Calculated properties

We ran PBEsol on N3NbTi2 (space group Immm) and found that its conventional cell volume is 116.6 Å³ and its number of atoms in the cell is 12.
When NaS2Yb (space group R-3m) is calculated with r²SCAN, the conventional cell volume (hexagonal axes) is 262.3 Å³ and the number of atoms in the cell is 12.
When AuPtTi (space group I4mm) is calculated with r²SCAN, the conventional cell volume (6 atoms) is 97.56 Å³.
When B1 CHf is calculated with PBE, the conventional cell volume is 101.1 Å³ and the number of formula units Z is 4.
We ran r2SCAN+D3(BJ) on As4In5P (space group I-4m2) and found that its conventional cell volume is 550.5 Å³ and its number of formula units Z is 2.
We ran PET-MAD-S 1.6 (machine-learned potential) on wurtzite GaN (space group P6_3mc) and found that its conventional cell volume (Z = 2) is 45.48 Å³.
When Mn3Mo2Si (space group P6_3/mmc) is calculated with r2SCAN+rVV10, the conventional cell volume (12 atoms) is 154.1 Å³ and the volume per atom is 12.84 Å³.
We ran MS0 on C3NNb4 (space group P4/mmm) and found that its conventional cell volume is 88.27 Å³ and its number of formula units Z is 1.